Crystal & Space group & Method & C11 [GPa] & C12 [GPa] & C13 [GPa] & C33 [GPa] & C44 [GPa] & C66 [GPa] \\
\hline
V2BiLaO8 & I-4m2, #119 & r2SCAN meta-GGA & 195 & 45.5 & 84.6 & 289 & 33.6 & 7.7 \\